formula, symmetry, functional, result
MgBe2(PO4)2, P-31c, DFT-r2SCAN, unit-cell volume (Z = 2) 257.9 Å³; volume per atom 9.920 Å³
CsLaO₂, "P6₃/mmc, hexagonal", DFT-r2SCAN, unit-cell volume (Z = 2) 169.2 Å³